First-principles data

MACE-MPA-0 (machine-learned potential) predicts that NiSbTe in P213 has a cell volume (12 atoms) of 256.0 Å³ and a volume per atom of 21.33 Å³. r²SCAN gives Pd5Hg in Cm a cell volume (Z = 8) of 756.0 Å³. PBEsol gives TiVO4 in Pmma a cell volume (Z = 2) of 131.3 Å³ and a volume per atom of 10.94 Å³. r²SCAN gives LaAuInGe2 in I-4m2 a cell volume (Z = 2) of 223.7 Å³ and a volume per atom of 22.37 Å³. PBEsol gives TiSiN2O in Cc a cell volume of 282.3 Å³ and a number of formula units Z of 4. r²SCAN gives YIn2AlN4 in Pm a cell volume of 117.6 Å³ and a number of formula units Z of 1. r²SCAN+rVV10 gives CsNiI3 in P63/mmc a cell volume (20 atoms) of 712.4 Å³. PBEsol gives Sr2Cu in Pnma a cell volume (12 atoms) of 432.3 Å³ and a volume per atom of 36.03 Å³.